DFT results

cubic Cu3Si (tricopper silicide) [Pm-3m, no. 221]; r²SCAN; average vibrational frequency of the copper atoms 162 cm^-1; average vibrational frequency of the silicon atoms 253 cm^-1
tetragonal Ca2Pd3Sb4 [I4/mmm, no. 139]; r²SCAN; D(E_F) 0.41 per eV per atom
hexagonal Y4AlN3 [P63/mmc, no. 194], (10-12) surface, outermost layer half a layer of Y, subsurface N, Al, half a layer of Y, YN, half a layer of Y, Y, 2 N, N, Al, Y, half a layer of Y and YN; r²SCAN; average surface stress (f_xx + f_yy)/2 (positive in tension) 2.0 N/m
monoclinic SrGaTaO5 [C2/c, no. 15], Si at the Ga position, Δμ at the growth limit of lowest defect ΔH_f; r2SCAN with HSE06 band edges (remark: further charges may be stable); formation energy (E_F = E_g/2) -0.79 eV
body-centered cubic molybdenum; r²SCAN; Mo RMS displacement per axis at 298 K 0.053 Å
rhombohedral SrTiO3 (strontium titanium trioxide) [R-3, no. 148], (10-10) plane strained biaxially by +1.5%; HSE; calculated minimum direct band gap 5.351 eV; vs observed: unstrained SrTiO3 (cubic perovskite, Pm-3m): smallest direct gap = 3.75 eV
brownmillerite barium indium oxide, uniaxially strained by +1.2% along [100]; r²SCAN (remark: without LO-TO splitting); highest Γ-point phonon frequency 651 cm^-1
monoclinic InAlSnF6 [Cm, no. 8]; r2SCAN+rVV10; formation energy relative to the convex hull 93 meV/atom; energy of cohesion 4.59 eV/atom; mass per unit volume 4.61 g/cm3; ΔE_f with SOC -2.901 eV/atom
Ba2Cu2O3 [C2/m], holes; r2SCAN + spin-orbit coupling (remark: The holes are so heavy that they may hop rather than move in bands, which the calculation assumes); maximum S²σ/τ at 300 K 18 ×10¹⁰ W/(m K² s); maximum S²σ/τ at 600 K 21 ×10¹⁰ W/(m K² s); maximum S²σ/τ at 900 K 19 ×10¹⁰ W/(m K² s)
orthorhombic Ni2Ag3 [Immm, no. 71], keeping the Ni2Cu3 lattice; MVS; calculated E_gap 0.00 eV
C6H8B2O4 [P-1]; r2SCAN+rVV10; VB1–VB2 splitting 0.41 eV
cubic NbCr [Pm-3m, no. 221], (110) surface, 4.3 Å thin film; PBEsol+SOC; work function φ 4.52 eV
PtIn7GeO8 [F-43m]; r²SCAN; plasma frequency 1.51 eV; v_F,rms 2.70 ×10⁵ m/s; ρ·λ 59.0 ×10⁻¹⁶ Ω m²
tetragonal Tl2ZrF6 [P42/mnm, no. 136]; r²SCAN; effective mass of electrons 0.92 m_e
cubic SrAg5 [F-43m, no. 216]; vdW-DF-cx; formation enthalpy -0.15 eV/atom
NaAlO2 [Ia-3d]; r²SCAN; volume 14.3 Å³/atom
triclinic Zn2MnSbO6 [P1, no. 1], temperature: 300 K; r2SCAN+U; median mean free path (MFP) of heat-conducting phonons 47 nm; median speed of heat-carrying phonons 3.3 km/s; median phonon lifetime (heat-carrying modes) 13 ps
rhombohedral KYSeS [R3m, no. 160]; HSE; calculated direct band gap 3.73 eV; calculated energy gap including spin-orbit interaction 2.80 eV; calculated minimum direct band gap with spin-orbit coupling 3.68 eV
KLi2Br3 [Immm]; r2SCAN+rVV10; calculated E_gap 4.98 eV
orthorhombic SrCaMgAsSb [Cmc21, no. 36]; HLE16; mean high-frequency relative permittivity 7.756; n_∞ (orientational average) 2.785
cubic PtZnIn [F-43m, no. 216]; r²SCAN; number of electrons in occupied 5d states per Pt atom 9.2; barycentre of the filled part of the Pt 5d band referenced to the Fermi energy -3.43 eV; number of electrons in occupied 3d states per Zn atom 10; barycentre of the filled part of the Zn 3d band referenced to the Fermi energy -7.25 eV; number of electrons in occupied 5s states per In atom 1.4; barycentre of the filled part of the In 5s band referenced to the Fermi energy -5.77 eV
Ti4TaMo [C2/m]; r²SCAN; volume 16.9 Å³/atom
orthorhombic LaInS3 [Pnma, no. 62], In on the S site, multiplicity 4, Wyckoff letter c, fractional position 0.35, 0.25, 0.51; DD-RSH-CAM (remark: further charges may be stable); triple donor level (3+/2+) above E_v 1.21 eV; triple donor level (3+/2+) below E_c 0.75 eV; transition level (2+/0) above E_v 1.61 eV; transition level (2+/0) below E_c 0.35 eV; acceptor ionization energy (0/1−) 1.62 eV; acceptor level (0/1−) below E_c 0.34 eV
tetragonal Ag2SbAlS4 [I-4, no. 82]; HSE; effective mass of electrons 0.74 m_e
monoclinic Cr2(SO4)3 (chromic sulphate) [P21/c, no. 14]; r2SCAN+U; electron effective mass for density of states calculations 6.8 m_e; effective density of states at the conduction band edge at 300 K 4.5e+20 per cm³; energy separation to the next conduction band of the same spin 0.00 eV; hole effective mass m_h* 31 m_e; m_dh* 19 m_e; effective density of states in the valence band at 300 K 2e+21 per cm³
orthorhombic RbVO(SO4)2 [P212121, no. 19]; r²SCAN; VB1–VB2 splitting 0.00 eV
Li3CeBi2S6 [C2/m]; r²SCAN; electric field gradient V_zz at Bi 1.24 ×10²¹ V/m²; (V_xx − V_yy)/V_zz at the Bi site 0.47; magnitude of the Bi quadrupole coupling constant 12.7 MHz; highest Bi NQR frequency 2.08 MHz
monoclinic Zr3NiSi3 [C2/m, no. 12]; r²SCAN; formation enthalpy -0.97 eV/atom
Ag(111) on HfO2(001) (baddeleyite structure); r2SCAN+rVV10 with HSE06 band edges; electron Schottky barrier 1.62 eV
monoclinic Hf3N4 (trihafnium tetranitride) [C2/m, no. 12]; r²SCAN; electron Fröhlich coupling constant 0.996; E_b (electron polaron) 77 meV; m*_pol (electron) 0.68 m_e; mean energy of the longitudinal polar phonons 76 meV
orthorhombic AgCrSnS3 [Cmcm, no. 63]; r²SCAN; spin wave (SW) bandwidth W_SW 41 meV
Hf2Ni2AlBi [I-42d]; r²SCAN; dE_g/dP 7.6 meV/GPa; calculated dE_g/d ln V -0.98 eV; calculated hydrostatic deformation potential of the lowest direct gap (dE/d ln V) -0.98 eV; bulk modulus 130 GPa